Computed values

GaAsS4 [I-4, tetragonal] by HSE06 -> bulk modulus B0 21 GPa
ordered ZnSe0.5S0.5 [P-4m2, tetragonal], substitutional vanadium impurity at the Zn site, in the growth environment that most promotes this defect by r2SCAN with HSE06 band edges -> energy of formation for net charge +3 with the electron chemical potential at the VBM 0.36 eV, energy of formation for net charge +2 with the electron chemical potential at the VBM -0.13 eV, energy of formation for net charge +1 with the electron chemical potential at the VBM -0.28 eV, energy of formation for net charge 0 with the electron chemical potential at the VBM 1.27 eV, energy of formation for net charge -1 with the electron chemical potential at the VBM 4.39 eV
junction between Pb0.5Sr0.5SnO3 and LaSc0.5Al0.5O3 grown on PrScO3(001) by a dielectric-dependent hybrid + SOC (remark: this method failed a lab check: barrier for electrons) -> band offset CBM(LaAl0.5Sc0.5O3) − CBM(Sr0.5Pb0.5SnO3) 2.415 eV
Mn2NiRh5B2 [P4/mbm, tetragonal] by r2SCAN -> density of states at the Fermi level 0.46 per eV per atom